InSb3O6(PO4)2 (P1, #1) by r²SCAN+rVV10 => magnetic moment 0.00 μB per formula unit